Simulation summary

| formula | space group | case | functional | remark | net spin moment (charge -3) [μB] |
|---|---|---|---|---|---|
| monoclinic ZrO2 | P21/c | C on O's site next to Ti on Zr's site | HSE06 hybrid DFT | some electrons of C_O–Ti_Zr(-3) may be the host's own | 1 |